WC predicts that KNa3Pt2H4 (P-4m2) has a conventional cell volume of 183.2 Å³ and a number of atoms in the cell of 10.
LDA predicts that B1 ZrC has a conventional cell volume of 99.52 Å³ and a number of formula units Z of 4.